Computed values

crystal; symmetry; system; method; remark; result; lab value
HfCoGe2; Pbam; -; DFT (r2SCAN); -; "crystal density 10.52 g/cm³; E_compound − E_competing phases 37 meV/atom; atomisation energy per atom 5.15 eV per atom; N(EF) 0.45 per eV per atom"; -
Mg2Ag5In; Pbam; -; DFT (r2SCAN); -; "nearest-neighbour Mg–Ag distance 2.83 angstrom; distance between nearest silver atoms 2.90 angstrom; nearest-neighbour Ag–In distance 2.90 angstrom"; -
LiU3O8; Amm2; at a temperature of 600 K; r²SCAN+U; -; "lattice thermal conductivity along the a axis within a single 100 nm grain 4.2 W/(m K); lattice thermal conductivity along the b axis within a single 100 nm grain 1.6 W/(m K); lattice contribution to the thermal conductivity along c within one grain of size 100 nm 1.9 W/(m K)"; -
Sr2Zr3O8; C2/m; Zr_Sr defect; r²SCAN with HSE06 band edges; further charges may be stable; "ZPL (h⁺ capture at q = +1) 4.54 eV; relaxation energy E_rel (hole capture, initial charge +1) 1.02 eV; ⟨ħω⟩ (h⁺ capture, initial q = +1) 63 meV; lower bound to the Huang-Rhys S factor for hole capture at a centre in charge state +1 16.1; crossing-point barrier for nonradiative multiphonon hole capture by the center in charge state +1 3.06 eV; Eem (radiative h⁺ capture, initial charge +1) 3.53 eV"; -
amorphous Si27Ti43Zr30; -; -; DFT (r2SCAN); a learned potential made the glass; "mass per unit volume 5.137 g/cm³; mean coordination number 11.883; mean bond length 2.942 angstrom; formation energy -0.410 eV per atom"; -
Ti2Nb3CN4; P-6m2; -; PBEsol+SOC; -; near-Fermi-level density of states (DOS, window half-width ≈ 0.2 eV) 0.540 states/eV per atom; -
Ag2MnGeS4; I-4; at 300 K; DFT (r2SCAN); -; "frequency below which phonons contribute 50% of κL 33 cm⁻¹; frequency below which phonons contribute 90% of κL 116 cm⁻¹"; -
MgZr5Zn6; Immm; -; DFT (r2SCAN); -; maximum ρλ over the transport axes 34.6 ×10⁻¹⁶ Ω m²; -
MgHg2CdSe4; I-42m; at 300 K; r²SCAN+rVV10; -; "lattice thermal conductivity along the a axis within a single 100 nm grain 0.60 W/(m K); lattice thermal conductivity along the b axis within a single 100 nm grain 0.60 W/(m K); lattice contribution to the thermal conductivity along c within one grain of size 100 nm 0.33 W/(m K)"; -
Y5SnTe5; C2/m; -; r²SCAN+rVV10; -; "rigidity modulus 33.3 GPa; Young modulus 82.2 GPa; Poisson's ratio (μ) 0.24; crystal density 5.74 g/cm³; bulk modulus (K) 51.6 GPa; universal elastic anisotropy index 1.1"; -
EuGe2-type CaSi2; P-3m1; -; r²SCAN with spin–orbit coupling; The undoped crystal's own electrons and holes change the coefficient by 10 μV/K or more up to 10²¹ per cm³ at 300 K, up to 10²¹ at 600 K and up to 10²¹ at 900 K, and the second set's often at heavier doping and lower temperature too. Those values, of which some even have their sign reversed, hang on the overlap, and on giving electrons and holes the same relaxation time. r2SCAN can close a real gap; "intrinsic S at room temperature (DOS scattering model) -5 μV/K; intrinsic S at T = 600 K (DOS scattering model) -10 μV/K; intrinsic S at T = 900 K (DOS scattering model) -14 μV/K"; -
film of hexagonal SrAg5(0001) on SiO2(101) (P41212); -; -; r²SCAN+rVV10; -; "shortest interatomic distance across the interface 2.26 angstrom; interface dipole (ID) -2.99 eV"; -
Bi2Ti2O7; Cc; -; r²SCANh; -; ε(0) 119.4; Bi2Ti2O7 (Fd-3m): static permittivity 104
BaCaAu2In; I-4m2; -; DFT (r2SCAN); -; "Ba 5d PDOS at EF (states/eV/Ba atom) 0.60; Ca 3d PDOS at EF (states/eV/Ca atom) 0.47; Au 5d PDOS at EF (states/eV/Au atom) 0.069; In 5s PDOS at EF (states/eV/In atom) 0.054; In 5p PDOS at EF (states/eV/In atom) 0.79"; -
VRh3Pt2; Cmmm; -; DFT (r2SCAN); -; enthalpy of formation -0.31 eV per atom; -
Sr6S5Se; C2/m; +0.75% biaxial strain in the (001) plane; MACE-MPA-0 (machine-learned potential); -; atomic volume 28.7 Å³/atom; -
PtAg4; C2/m; -; DFT (r2SCAN); -; "unscreened Drude plasma energy 6.91 eV; lowest of the three principal unscreened plasma energies 6.52 eV; localised surface plasmon Q factor (−ε1/ε2) for 633 nm light 0.77; percentage of solar radiation absorbed by an opaque slab 29 %; luminous transmittance T_lum for a 10 nm thin film 35 %; hyperbolic bandwidth 0.00 eV"; -
MgY2Cu2; P4/mbm; (100) surface, 11.4 Å film; HISS+SOC; -; computed E_gap 0.00 eV; -
ordered Sn0.875Ge0.125O2; Immm; -; derived from AMSET without the carriers' screening of phonons (r²SCAN's bands fitted to HSE06's, with spin-orbit coupling), and from the phonons' Boltzmann equation (r²SCAN); -; maximum n-type thermoelectric figure of merit at 900 K (κL scaled from 300 K) 0.0292; -
Zr2Ni2AlSb; I-42d; at a temperature of 600 K; DFT (r2SCAN); -; "frequency below which phonons contribute 50% of κL 75 cm⁻¹; frequency below which phonons contribute 90% of κL 158 cm⁻¹"; -
Ba2Sr2Y2Cu6O13; Fmm2; -; r²SCAN+U; -; "mean Bader atomic volume of barium 23.0 Å^3; mean Bader atomic volume of strontium 17.1 Å^3; mean Bader atomic volume of yttrium 11.8 Å^3; mean Bader atomic volume of copper 11.8 Å^3; mean Bader atomic volume of oxygen 12.9 Å^3"; -
Ti4TaCrB4; P3m1; in the Ti4TaCrC4 lattice; hybrid DFT (HSE06); -; computed E_gap 0.00 eV; -
Cr3O4; I41/amd; -; r²SCAN+U; -; "largest altermagnetic splitting between spin-up and spin-down bands 0.14 eV; average altermagnetic spin splitting 0.030 eV"; -
La3AgSnS7; P63; -; DFT (r2SCAN); -; "⟨q_Bader⟩(Ag) 0.25 e; ⟨q_Bader⟩(La) 1.96 e; ⟨q_Bader⟩(Sn) 1.60 e; ⟨q_Bader⟩(S) -1.10 e"; -
BaAg2SiSe3S; P1; -; r²SCAN+rVV10; -; "pressure coefficient of the band gap dE_g/dP -44.0 meV/GPa; computed ∂Eg/∂(ln V) 1.79 eV; computed volume deformation potential of the minimum direct band gap 1.84 eV; bulk modulus (K) 40.7 GPa"; -
CsK2AgI4; Cmcm; -; r²SCAN+rVV10; -; "size of the K NMR quadrupolar coupling CQ 0.805 MHz; K NQR frequency ν_NQR (highest line) 0.403 MHz; electric field gradient Vzz at Ag -1.00 ×10²¹ V/m²; asymmetry parameter η of the Ag EFG tensor 0.26"; -
La3Ag4Au2; C2/m; -; DFT (r2SCAN); -; atomic volume 24.5 Å³/atom; -
La2NiSn4; Amm2; -; DFT (r2SCAN); -; "second-order elastic constant C44 39.4 GPa; second-order elastic constant C55 43.8 GPa; second-order elastic constant C66 47.2 GPa"; -
PbHo2Te4; P2/m; -; DFT (r2SCAN); -; enthalpy of formation -1.31 eV per atom; -
MgHfPtGa; F-43m; -; DFT (r2SCAN); -; atomic volume 17.3 Å³/atom; -
ZrV2B2; I4/mmm; -; DFT (r2SCAN); -; "size of the V NMR quadrupolar coupling CQ 2.73 MHz; V NQR frequency ν_NQR (highest line) 0.586 MHz; electric field gradient Vzz at B -0.53 ×10²¹ V/m²; asymmetry parameter η of the B EFG tensor 0.00; size of the B NMR quadrupolar coupling CQ 0.518 MHz; B NQR frequency ν_NQR (highest line) 0.259 MHz"; -
Rb2UO2I4; C2/m; -; r²SCAN+rVV10; -; "E_above_hull 67 meV/atom; atomisation energy per atom 4.08 eV per atom; crystal density 4.75 g/cm³; ΔEf with SOC -1.956 eV per atom"; -